First-principles data

Formula  Space group  Case  Method  Result
β-Si3N4  -  vacancy–Mg defect pair (V_N–Mg_Si)  DFT (r2SCAN)  pairing energy (energy cost of separating the pair) for Mg_Si^{0} + V_N^{1+} → (Mg_Si–V_N)^{1+} 3.16 eV; pairing energy (energy cost of separating the pair) for Mg_Si^{2-} + V_N^{1+} → (Mg_Si–V_N)^{1-} 3.03 eV; pairing energy (energy cost of separating the pair) for Mg_Si^{2-} + V_N^{0} → (Mg_Si–V_N)^{2-} 1.55 eV; pairing energy (energy cost of separating the pair) for Mg_Si^{2-} + V_N^{1-} → (Mg_Si–V_N)^{3-} -0.34 eV
TaTeSe  P21/m  -  r2SCAN+rVV10  shear modulus G 23.2 GPa; E 56.9 GPa; Poisson ratio (ν) 0.22; crystal density 8.58 g/cc; modulus of hydrostatic compression 28.9 GPa; universal anisotropy index A^U 3.2